Simulation summary

We ran DFT-r2SCAN on La3Pt7Ag2 (R-3m, rhombohedral) and found that its density of states at the Fermi level with spin-orbit coupling is 0.60 per eV per atom.
When Ba2RuPbS6 (P4/mmm, tetragonal) (at 2 GPa) is calculated with DFT-HSE06, the DOS near EF (about ±0.2 eV) is 0.158 states/eV per atom and the maximum site-projected spin moment is 2.144 Bohr magnetons.
We ran DFT-r2SCAN on Rb3Ca2HgF9 (P-3m1, trigonal) and found that its hole effective mass in the ab plane is 14 m_0 and its hole effective mass along the c axis is 17 m_0.
When C2HgN2O2 (C2/m, monoclinic) is calculated with rev-vdW-DF2, the formation energy from the elements is -0.30 eV per atom.
When Be_{B} in Ba2(BO3)Br (P-3m1, trigonal) is calculated with r2SCAN with HSE06 band edges (remark: further charges may be stable), the FWHM at room temperature of the luminescence from electron capture by a centre of charge 0 is 0.70 eV.
We ran DFT-r2SCAN on the (111) facet of Fe7Co (Im-3m, cubic) and found that its surface energy σ is 2.81 J/m².
We ran HSEsol on Ca2CdZn2Te5 (I-4m2) and found that its calculated electronic band gap is 2.06 eV.
When Ba2HfZrN4 (I-4, tetragonal) is calculated with DFT-r2SCAN, the modulus of elasticity in shear is 31 GPa and the Young's modulus E is 83 GPa.
When akimotoite (MgSiO3) (R-3, rhombohedral) is calculated with DFT-r2SCAN, the relative change in cell parameter a (%) for a relative volume change of 1% is 0.28 and the Δc/c (%) per 1% ΔV/V is 0.43.
We ran r2SCAN with HSE06 band edges on F_{O} in SnTaO3 (C2, monoclinic) (site 4c at 0.15 0.63 0.34) (remark: further charges may be stable; Its formation energy is below zero at every Fermi level, so either the crystal takes up this defect in bulk, or a competing phase that would limit it isn't listed) and found that its ε(0/+1) − Ev is 0.06 eV and its Ec − ε(0/+1) is 0.00 eV.
We ran r2SCAN+U on CaTiP2O6 (P-1, triclinic) and found that its volume per atom is 13.2 Å³ per atom.
We ran r2SCAN+U on Y3MnO7 (C2221, orthorhombic) and found that its modulus of elasticity in shear is 84.7 GPa, its Young's modulus E is 215 GPa, its Poisson's ratio ν is 0.27, its crystallographic density Dx is 5.20 g/cc, its bulk modulus B is 155 GPa and its elastic anisotropy (universal index) is 0.11.